Fe6Pd5Pt (space group Immm, no. 71)
functional: DFT (r2SCAN)
net spin moment: 1.75 Bohr magnetons per atom

BaMo2O4 (space group I4_1/amd, no. 141), using the CaMo2O4 cell parameters
functional: hybrid DFT (HSE06)
net spin moment: 0.00 Bohr magnetons per atom

orthorhombic manganese phosphide (space group Pnma, no. 62)
functional: r2SCAN+rVV10
net spin moment: 0.00 Bohr magnetons per atom
observed: saturation moment per atom = 0.6 μB

CrCo2Ni (space group R-3m)
functional: DFT (r2SCAN)
net spin moment: 0.01 Bohr magnetons per atom

TlAl3P4S16 (space group P-4, no. 81)
functional: HSE06+D3
net spin moment: 0.00 Bohr magnetons per atom

FeGa3 (iron trigallide) (space group P4_2/mnm, no. 136)
functional: DFT (r2SCAN)
net spin moment: 0.00 Bohr magnetons per atom

CuRuF7 (space group Imma)
functional: DFT (r2SCAN)
net spin moment: 0.00 Bohr magnetons per atom

NiPtNbO6 (space group P42nm)
functional: r2SCAN+U
net spin moment: 0.33 Bohr magnetons per atom

V6O13 (hexavanadium tridecaoxide) (space group C2/m, no. 12)
functional: LAK
net spin moment: 0.21 Bohr magnetons per atom

InBO2 (space group P41)
functional: DFT (r2SCAN)
net spin moment: 0.00 Bohr magnetons per atom

LaY2GaO6 (space group Cm, no. 8)
functional: DFT (r2SCAN)
net spin moment: 0.00 Bohr magnetons per atom

Tl3FeCl6 (space group Cmc21)
functional: r2SCAN+U+rVV10
net spin moment: 0.00 Bohr magnetons per atom

Ba2La2Mn4O11 (space group Cmmm, no. 65)
functional: r2SCAN+U
net spin moment: 0.00 Bohr magnetons per atom

Nb3Mn7FeIn (space group P3m1, no. 156)
functional: DFT (r2SCAN)
net spin moment: 0.00 Bohr magnetons per atom

MnPtNiGa (space group F-43m), at 4 GPa
functional: WC
net spin moment: 1.01 Bohr magnetons per atom

AlTaO4 (aluminum tantalate) (space group C2/m, no. 12)
functional: HSEsol
net spin moment: 0.00 Bohr magnetons per atom

Ti4Mn2Al (space group R-3m, no. 166)
functional: DFT (r2SCAN)
remark: the magnetic order is undecided
net spin moment: 0.00 Bohr magnetons per atom

KTcCl5 (space group P-1, no. 2)
functional: r2SCAN+rVV10
net spin moment: 0.00 Bohr magnetons per atom

Fe2P-type dimanganese phosphide (space group P-62m, no. 189)
functional: DFT (r2SCAN)
net spin moment: 1.37 Bohr magnetons per atom

TiCoIn5 (space group P4/mmm, no. 123)
functional: DFT (r2SCAN)
net spin moment: 0.00 Bohr magnetons per atom

LiPt2Ga4 (space group R-3m)
functional: DFT (r2SCAN)
net spin moment: 0.00 Bohr magnetons per atom

Ti2Al3 (space group P4/m, no. 83)
functional: DFT (r2SCAN)
net spin moment: 0.00 Bohr magnetons per atom

Co7Ni (space group P-6m2)
functional: DFT-PBEsol
net spin moment: 1.46 Bohr magnetons per atom

CuPtMo2S6 (space group P3m1, no. 156)
functional: r2SCAN+rVV10
remark: the magnetic order is undecided
net spin moment: 0.06 Bohr magnetons per atom